Computed values

PET-OMat-S (machine-learned potential) predicts that Co₂GeNi₂Si₃ (space group Pm, #6) has a cell volume of 98.69 Å³ and a number of formula units Z of 1.
PET-OMat-S (machine-learned potential) predicts that Y4Co4SiGe3 (space group I4mm) has a unit cell volume of 433.6 Å³ and a number of formula units Z of 2.
PBE+U predicts that KMn₄O₈ (space group C2/m, #12) has a unit cell volume of 397.5 Å³ and a number of atoms in the cell of 26.
r2SCAN+rVV10 predicts that Sn2GeSi5 (space group P3m1) has a conventional cell volume of 378.4 Å³ and a number of formula units Z of 2.
r2SCAN meta-GGA predicts that Ni₂P₂Tb (space group I4/mmm, #139) has a cell volume (Z = 2) of 139.5 Å³.
DFT (PBEsol) gives Al₄CuNi (space group P4/mmm, #123) a volume of the unit cell (Z = 1) of 92.08 Å³ and a volume per atom of 15.35 Å³.
r2SCAN meta-GGA gives BaNi₉ (space group P-3, #147) a conventional cell volume of 300.8 Å³, a number of formula units Z of 2 and a volume per atom of 15.04 Å³.
MS0 predicts that V5Mo (space group P-3m1) has a unit-cell volume (Z = 1) of 81.69 Å³.